DFT results

formula; space group; system; functional; remark; effective mass of electrons [mₑ]; experiment
Al2CrS4; P-1; -; r²SCAN; -; 0.76; -
Cs2ZnCl4; I4/mmm; -; r²SCAN; -; 0.55; -
RbAgZnS2; C2/c; -; PBEsol+D3(BJ); -; 0.20; -
C54H58Ge2; P-1; -; HSE06+D3(BJ); doubtful; 1.50; -
CoCrF5; Immm; -; r²SCAN+U; -; 2.40; -
BeS; P-3m1; -; r²SCAN+rVV10; -; 0.53; -
Cs2OsS4; P2_1/m; -; r²SCAN+rVV10; -; 5.40; -
Rb2KIrCl6; P-3m1; -; r²SCAN+rVV10; -; 1.50; -
C3H3Br2Cu2N3; P6_3mc; -; r²SCAN+rVV10; -; 24.00; -
Sr3Os2O10; C2/m; -; r²SCAN; -; 3.80; -
Ga2SSe2; Imm2; -; LDA; -; 0.14; -
Ag3Mg(AsO4)2; P1; -; r²SCAN; -; 3.90; -
TlCaP3O9; P-6c2; -; r²SCAN; -; 0.90; -
PdInF6; P-1; -; r²SCAN; -; 4.40; -
Ba2ZnO3; P-3m1; -; LMBJ; -; 0.82; -
BiInO2S; P4mm; -; PBEsol; doubtful; 0.36; -
Mg2AgAlTe4; I-42m; (100) in-plane biaxial strain of -0.5%; r²SCAN; -; 0.17; -
Kr; P6_3/mmc; -1% uniaxial strain parallel to [1-100]; LDA; -; 0.39; unstrained Kr (solid, Fm-3m): electron mass = 0.5 m_e (from Wannier series of methyl iodide impurity, impurity absorption spectra)
BaSr5SSe3Te2; Cm; -; r²SCAN; doubtful; 0.40; -
Sc2AlVO6; R3; -; r²SCAN+U; -; 12.00; -
KTlPu2Cl8; P2/m; -; r²SCAN+rVV10; -; 16.00; -
Pt3S5O; R3; -; TASK; doubtful; 0.57; -
Na2HfWO6; R-3; -; r²SCAN; -; 0.60; -
GaMo4Te8; F-43m; -; r²SCAN+rVV10; -; 8.00; -